DFT results

At the HSEsol level, stannum indium sulfide (In4SnS8) [R3m] shows a net moment per formula unit of 0.00 μB.
According to r²SCAN, Ca3Y2O6 [C2/m] has a net magnetic moment of 0.00 μB per formula unit.
According to r2SCAN+rVV10, HgCd3Te4 [P-43m] has a net magnetic moment per formula unit of 0.00 μB.
At the r²SCAN level, Sc3RuC4 [Immm] shows a total magnetic moment per formula unit of 0.00 μB.